Simulation summary

Task: estimate the PBE result for HgTi (No. 129).
Answer: volume of the unit cell (4 atoms) 78.00 Å³

Task: estimate the MACE-MPA-0 (machine-learned potential) result for IrRuTiMg (No. 44).
Answer: volume of the unit cell 119.4 Å³, number of atoms in the cell 8 and volume per atom 14.93 Å³

Task: estimate the SevenNet-0 (machine-learned potential) result for MnMgGe2N4 (No. 8).
Answer: volume of the unit cell 216.5 Å³, number of formula units Z 2 and volume per atom 13.53 Å³

Q: What does PBE give for Hg3InO2 (No. 51)?
A: The volume of the unit cell is 279.4 Å³, the number of atoms in the cell is 12 and the volume per atom is 23.28 Å³.

Task: estimate the r2SCAN+U+rVV10 result for VOHCl (No. 160).
Answer: volume of the unit cell (hexagonal axes) 156.5 Å³ and number of atoms in the cell 12

Q: What does HSE06+D3(BJ) give for Au3SF2 (No. 71)?
A: The volume of the unit cell is 197.2 Å³, the number of atoms in the cell is 12 and the volume per atom is 16.43 Å³.

Task: estimate the MACE-MPA-0 (machine-learned potential) result for PtSbTe (No. 31).
Answer: volume of the unit cell (6 atoms) 151.8 Å³ and volume per atom 25.30 Å³

Task: estimate the PBEsol result for CdMgS2 (No. 156).
Answer: volume of the unit cell 189.3 Å³ and number of formula units Z 2

Task: estimate the PBE+U result for WCo6Sr4O16 (No. 42).
Answer: volume of the unit cell (108 atoms) 1876 Å³

Q: What does r²SCAN give for ordered Ga2Si0.75Ge0.25O (No. 5)?
A: The volume of the unit cell is 534.3 Å³ and the number of atoms in the cell is 32.

Q: What does r²SCAN give for FeVTa2 (No. 221)?
A: The volume of the unit cell is 235.8 Å³ and the number of atoms in the cell is 16.

Task: estimate the r²SCAN result for Ti4CrFeC4H2 (No. 99).
Answer: volume of the unit cell (Z = 1) 114.7 Å³

Task: estimate the Stillinger-Weber (force field) result for zincblende ZnS.
Answer: volume of the unit cell 158.0 Å³, number of formula units Z 4 and volume per atom 19.75 Å³

Task: estimate the r2SCAN+rVV10 result for WKRb2S4 (No. 82).
Answer: volume of the unit cell 524.0 Å³ and number of formula units Z 2

Task: estimate the HSEsol result for Ga2BaGe2O8 (No. 14).
Answer: volume of the unit cell (Z = 4) 803.4 Å³ and volume per atom 15.45 Å³

Task: estimate the PET-OMat-S (machine-learned potential) result for Ag2Li2KNBr2 (No. 166).
Answer: volume of the unit cell (hexagonal axes) 499.9 Å³, number of formula units Z 3 and volume per atom 20.83 Å³

Q: What does LDA give for Na3TeF (No. 221)?
A: The volume of the unit cell is 95.67 Å³ and the number of atoms in the cell is 5.

Q: What does r²SCAN give for Zn5PbS4Te2 (No. 8)?
A: The volume of the unit cell is 585.9 Å³ and the number of formula units Z is 2.

Task: estimate the r²SCAN result for Al16Fe3Y4 (No. 123).
Answer: volume of the unit cell 409.2 Å³ and number of formula units Z 1

Task: estimate the PBEsol result for alpha-cristobalite SiO2 (No. 92).
Answer: volume of the unit cell 176.6 Å³ and number of atoms in the cell 12

Task: estimate the r2SCAN+U+rVV10 result for MnRuO3(SO4) (P-1).
Answer: volume of the unit cell (Z = 4) 486.8 Å³ and volume per atom 12.17 Å³

Task: estimate the rVV10 result for ZrS2 (No. 166).
Answer: volume of the unit cell (hexagonal axes) 627.9 Å³ and number of atoms in the cell 27

Q: What does r2SCAN+rVV10 give for Tl4Cs2SbF9 (No. 1)?
A: The volume of the unit cell is 337.1 Å³ and the number of formula units Z is 1.

Q: What does r²SCAN give for La2AuSi3 (P-6m2)?
A: The volume of the unit cell (Z = 1) is 135.9 Å³.